Simulation summary

According to r2SCAN, LaAuIn in P-62m has a maximum phonon energy of 19 meV.